{"formula": "4H-tin disulfide", "case": "2D sheet, 4 monolayers", "xc": "PBE+D3(BJ)", "energy of cleavage [J m⁻²]": 0.34}
{"formula": "GeSSe", "sg": "P3m1, trigonal", "case": "2D sheet, 3 monolayers", "xc": "PBE+D3(BJ)", "energy of cleavage [J m⁻²]": 0.39}
{"formula": "vulcanite CuTe", "sg": "Pmmn", "case": "sheet, 1 layer", "xc": "r²SCAN+D3(BJ)", "energy of cleavage [J m⁻²]": 0.46}
{"formula": "ordered GaSe0.5S0.5", "sg": "P-3m1, trigonal", "case": "2D sheet, thickness 1 layer", "xc": "PET-OMAD-S+D3(BJ) (machine-learned potential)", "energy of cleavage [J m⁻²]": 0.47}
{"formula": "BiSbTe3", "sg": "R3m", "case": "sheet, 1 layer", "xc": "MACE-MPA-0+D3(BJ) (machine-learned potential)", "energy of cleavage [J m⁻²]": 0.51}
{"formula": "WVS4", "sg": "C2/m, monoclinic", "case": "2D sheet, thickness 1 layer", "xc": "r²SCAN+D3(BJ)-ATM", "energy of cleavage [J m⁻²]": 0.36}